DFT results

Crystal & Space group & System & Method & Remark & Result & expt. \\
\hline
cubic Na(110) deposited on cubic Mo3Si(110) & - & - & r2SCAN+rVV10 & - & work per unit area to separate the interface into two free surfaces 1.43 J m⁻²; smallest cross-interface atomic separation 3.07 Å; Φ(Na) − Φ(Mo3Si) -1.03 eV & - \\
rhombohedral MnIn2SnO6 & No. 148 & neutral Cu interstitial, 30-atom cell, chemical potentials of the pure elements & DFT-PBEsol & not the ground state & defect formation energy 2.23 eV & - \\
trigonal CsSrSbBr6 & No. 149 & - & r2SCAN+rVV10 & - & E above hull 75 meV per atom; cohesive energy Ec 3.13 eV atom⁻¹; mass density 3.61 g/cm3; formation energy with SOC -1.524 eV atom⁻¹ & - \\
tetragonal Pt6InGe & No. 123 & - & MVS & - & D(E) averaged from about 0.2 eV below to about 0.2 eV above EF 0.505 states/eV per atom & - \\
monoclinic NH4NaMnP2O7·3H2O & No. 9 & - & DFT-HSE06 & - & largest sphere-integrated Mn moment magnitude 4.29 μB & - \\
rock-salt PbTe & Fm-3m & - & DFT-r2SCAN & - & mass density 7.96 g/cm3; decomposition energy (negative if stable) -297 meV per atom; cohesive energy Ec 3.05 eV atom⁻¹ & density = 8.25 g/cm³ (NaCl structure), cohesive energy = 465 kJ/mol (heats of formation) \\
monoclinic Ca3C3S & No. 8 & - & DFT-r2SCAN & - & shear modulus of elasticity 33.4 GPa; E-modulus 84.3 GPa; negative ratio of transverse to axial strain 0.26; mass density 2.56 g/cm3; bulk modulus (K) 55.5 GPa; A^U 1.5 & - \\
Ta2BSb & P63/mmc & - & DFT-r2SCAN & - & free-carrier plasma energy without interband screening 3.20 eV; unscreened plasma energy (minimum over polarisation directions) 2.85 eV; ħω of the lowest plasmon 20.41 eV; −ε1/ε2 at 633 nm 0.14; solar absorptance αs (opaque) 46 %; visible transmittance T_vis at a film thickness of 10 nm 29 % & - \\
half-Heusler TiRhBi & - & T = 300 K & DFT-r2SCAN & - & third- to second-order force ratio F3/F2 in percent at classical thermal displacements 16; percentage contribution of four-phonon processes to the scattering of heat-carrying phonons 9; coherences' conductivity κC as a percentage of total lattice thermal conductivity 0.00 & - \\
AgNpO2(SeO3) & P21/c & - & DFT-r2SCAN & - & E above hull 15 meV per atom; cohesive energy Ec 4.81 eV atom⁻¹; mass density 7.03 g/cm3; formation energy with SOC -1.817 eV atom⁻¹ & - \\
HfSnS3Se & Cm & - & r2SCAN+D3(BJ) & - & heat of formation -1.11 eV atom⁻¹ & - \\
CsFeMoO5 & P31 & (10-10) surface & DFT-r2SCAN & - & E_surf 0.17 J m⁻² & - \\
hexagonal Co3Ru & No. 194 & - & DFT-r2SCAN & - & ratio of absorption cross-section to particle volume for a small sphere suspended in water at wavelengths of 400 to 700 nm 8.3 μm²/μm³; ratio of absorption cross-section to particle volume for a small sphere suspended in water at wavelengths of 700 to 1350 nm 3.2 μm²/μm³ & - \\
rhombohedral COS & No. 160 & - & r2SCAN+rVV10 & - & calculated energy gap 5.03 eV & - \\
monoclinic La2Zr2O7 & No. 12 & electron carriers & HSE06 + SOC & - & Seebeck coefficient at 600 K and a carrier concentration of 1e+18 cm⁻³ -498 uV/K; Seebeck coefficient at 600 K and a carrier concentration of 1e+19 cm⁻³ -302 uV/K; Seebeck coefficient at 600 K and a carrier concentration of 1e+20 cm⁻³ -127 uV/K & - \\
rhombohedral ScSbSe3 & No. 160 & - & HSE06 + SOC & - & intrinsic charge-carrier density (ni, 600 K) 3e+15 cm^-3; intrinsic charge-carrier density (ni, 900 K) 1.4e+17 cm^-3 & - \\
trigonal Y3Cu2Zn & No. 164 & - & DFT-r2SCAN & - & bulk modulus 71 GPa & - \\
tetragonal AgCu5 & No. 123 & pressure: 10 GPa & EAM (force field) & without LO-TO splitting & top zone-centre optical mode 288 cm⁻¹ & - \\
SrZnIn6 & P4/mmm & - & DFT-r2SCAN & - & Drude plasma frequency 5.08 eV; root mean square (RMS) electron velocity on the Fermi surface 9.68 ×10⁵ m/s; bulk resistivity × electron mean free path 19.8 ×10⁻¹⁶ Ω m²; lowest plasma frequency ωp 3.32 eV; max. plasma freq. 5.76 eV; product of resistivity and electron mean free path along the most favourable axis 16.1 ×10⁻¹⁶ Ω m² & - \\
orthorhombic MgGaBi & No. 62 & - & r2SCAN+rVV10 & - & ratio of absorption cross-section to particle volume for a small sphere suspended in water at wavelengths of 400 to 700 nm 10 μm²/μm³; ratio of absorption cross-section to particle volume for a small sphere suspended in water at wavelengths of 700 to 1350 nm 2.0 μm²/μm³ & - \\
trigonal AlSnS2 & No. 156 & - & r2SCAN+rVV10 & - & imaginary dielectric function ε2 (interband only) at 0.5 eV 0.00; imaginary dielectric function ε2 (interband only) at 0.75 eV 1.3; imaginary dielectric function ε2 (interband only) at 1 eV 9.2; imaginary dielectric function ε2 (interband only) at 1.25 eV 18; imaginary dielectric function ε2 (interband only) at 1.5 eV 12; imaginary dielectric function ε2 (interband only) at 2 eV 6.0 & - \\
cubic Ti6PdSb & No. 200 & - & MACE-MPA-0 (machine-learned potential) & - & wavenumber of the lowest-lying optical phonon at the Brillouin zone centre (negative if imaginary) 105.0 cm⁻¹ & - \\
tetragonal V4SiSb2 & No. 140 & (101)-oriented surface, terminated by V over Sb & DFT-r2SCAN & - & outward shift δz of outer V atoms with respect to mid-slab -0.32 Å & - \\
Mg4PdBi & C2/c & - & DFT-r2SCAN & - & imaginary dielectric function ε2 (interband only) at 3 eV 13; imaginary dielectric function ε2 (interband only) at 5 eV 3.6 & - \\